Calculated properties

- Rb₃Sr₂NpO₆ (C2/m): r2SCAN+U energy above hull 0.0 meV/atom, density 5.67 g/cm³
- Rb₂Zn₃SiP₄ (C222): DFT (r2SCAN) energy above hull 18 meV/atom, cohesive energy 2.89 eV/atom, density 3.82 g/cm³
- FrPt₂S₃ (R-3m): r2SCAN+rVV10 energy above hull 0.0 meV/atom, density 7.59 g/cm³, formation energy with spin-orbit coupling -0.788 eV/atom
- TlBiBr4 (C2/c): r2SCAN+rVV10 energy above hull 52 meV/atom, cohesive energy 2.64 eV/atom, density 5.44 g/cm³, formation energy with spin-orbit coupling -0.745 eV/atom